Calculated properties

| formula | symmetry | method | result |
|---|---|---|---|
| Rb3AuTe | P2_1/m, No. 11 | r2SCAN+rVV10 | unit cell volume (10 atoms) 408.2 Å³ |
| SrMgAl4 | P6/mmm, No. 191 | PBEsol | unit cell volume 131.5 Å³; number of atoms in the cell 6 |
| wüstite (iron monoxide) | - | vdW-DF2 | unit cell volume 84.48 Å³; number of atoms in the cell 8 |
| Zr2Mn3Fe | C2, No. 5 | r2SCAN | unit cell volume 190.8 Å³; number of atoms in the cell 12; volume per atom 15.90 Å³ |
| 1T-platinum(IV) selenide | - | LDA | unit cell volume 59.27 Å³; number of atoms in the cell 3 |
| InGaAlN3 | P3m1, No. 156 | PET-MAD-S 1.6+D3(BJ) (machine-learned potential) | unit cell volume (Z = 1) 73.66 Å³; volume per atom 12.28 Å³ |
| BaNiTe2O8 | R-3, No. 148 | SevenNet-0 (machine-learned potential) | unit cell volume (hexagonal axes) 550.1 Å³; number of atoms in the cell 36 |
| La3Tl3S3TeSe2 | Cm, No. 8 | PET-OMat-S (machine-learned potential) | unit cell volume (24 atoms) 775.2 Å³; volume per atom 32.30 Å³ |